| compound | symmetry | functional | result |
|---|---|---|---|
| rhombohedral Li₃Pt₂In₃ | No. 160 | r2SCAN | calculated band gap with spin-orbit coupling 0.00 eV |
| MgTaN2 | P4/mmm | r2SCAN | unscreened plasma energy of free electrons 6.83 eV; least unscreened plasma energy over polarisations 6.49 eV; lowest plasmon 2.37 eV; width of clear window above plasmon 0.40 eV; plasmonic quality −ε1/ε2 at 633 nm 5.8; sunlight absorbed by an opaque piece 27 % |